## Li₂CaEuF₈ (space group I4̄)
r2SCAN results
volume of the conventional unit cell (24 atoms): 289.9 Å³

## CrSeCl (space group P3m1)
r2SCAN results
unit cell volume: 68.28 Å³
number of formula units Z: 1

## Ca₄Ta₂O₉ (space group P3̄c1)
r2SCAN results
conventional cell volume (Z = 2): 403.5 Å³
volume per atom: 13.45 Å³

## Co₄Ni₅PtCu₂ (space group I4/mmm)
EAM (force field) results
volume of the conventional unit cell: 272.3 Å³
number of atoms in the cell: 24

## SnGeTe2 (space group Fdd2)
MACE-MPA-0 (machine-learned potential) results
unit-cell volume: 991.8 Å³
number of formula units Z: 8

## NiGeO₃ (space group Cmcm)
rigid-ion Morse (force field) results
conventional cell volume (20 atoms): 185.5 Å³

## Sc₄TeS₂ (space group Cmcm)
SevenNet-0 (machine-learned potential) results
cell volume V: 572.2 Å³
number of atoms in the cell: 28

## LaTaON₂ (space group P2₁/c)
r2SCAN results
cell volume (20 atoms): 263.8 Å³
volume per atom: 13.19 Å³

## NbAs (space group P6₃/mmc)
PBEsol results
unit cell volume: 68.39 Å³
number of atoms in the cell: 4

## AlCrO₃ (space group R3c)
PBE+U results
volume of the unit cell (hexagonal axes): 284.5 Å³
number of formula units Z: 6

## MgCd₂S₂Se (space group P3m1)
RPBE results
cell volume (Z = 1): 163.9 Å³
volume per atom: 27.31 Å³

## Ca₂LaTaO₆ (space group R3̄)
PBEsol results
conventional cell volume (hexagonal axes): 427.3 Å³
number of formula units Z: 3